Simulation summary

non-crystalline 91.3SiO2·8.7Al2O3 / DFT (r2SCAN) (remark: a learned potential made the glass) / static dielectric constant 4.29
amorphous Sb5Se90Te5 / DFT (r2SCAN) (remark: a learned potential made the glass) / static dielectric constant 11.123
non-crystalline 66.7ZnO·14In2O3·16.4HfO2·2.9Al2O3 / DFT (r2SCAN) (remark: a learned potential made the glass) / static dielectric constant 13.981
non-crystalline 51.7In2O3·20.7Al2O3·27.6GeO2 / DFT (r2SCAN) (remark: a learned potential made the glass) / static dielectric constant 13.5
amorphous Si46C44H10 at 2.535 g/cm³ / DFT (r2SCAN) (remark: a learned potential made the glass) / static dielectric constant 10.8
non-crystalline 80.2In2O3·19.8SnO2 / DFT (r2SCAN) (remark: a learned potential made the glass) / static dielectric constant 15.644
amorphous Ge59Ti41 oxide / DFT (r2SCAN) (remark: a learned potential made the glass) / static dielectric constant 10.463
amorphous Hf45Y31Zr24 oxynitride with 50% N / DFT (r2SCAN) (remark: a learned potential made the glass) / static dielectric constant 24.8
non-crystalline 40.8Al2O3·33.3ZrO2·14.2K2O·11.7B2O3 / DFT (r2SCAN) (remark: a learned potential made the glass) / static dielectric constant 8.968
amorphous Sb7S56Se37 / DFT (r2SCAN) (remark: a learned potential made the glass) / static dielectric constant 6.68
amorphous Si55N31C14 at 2.762 g/cm³ / DFT (r2SCAN) (remark: a learned potential made the glass) / static dielectric constant 12.3
non-crystalline 70Al2O3·21Ta2O5·9La2O3 / DFT (r2SCAN) (remark: a learned potential made the glass) / static dielectric constant 12.860
non-crystalline Ga20Ge18S62 / DFT (r2SCAN) (remark: a learned potential made the glass) / static dielectric constant 9.47